Compound, Space group, Functional, Result
trigonal BaInAlF₆, "P3m1, trigonal", r²SCAN, zz component of the Ba electric-field-gradient tensor in its principal axis system 1.74 ×10²¹ V/m²; asymmetry parameter of the electric field gradient at Ba 0.00; absolute value of the nuclear quadrupole coupling constant of barium 9.94 MHz; highest nuclear quadrupole resonance frequency of barium 4.97 MHz; zz component of the In electric-field-gradient tensor in its principal axis system -0.94 ×10²¹ V/m²; asymmetry parameter of the electric field gradient at In 0.00
orthorhombic Tl₃Pu₂O₇, "Cmmm, orthorhombic", HSE, calculated energy gap 0.0 eV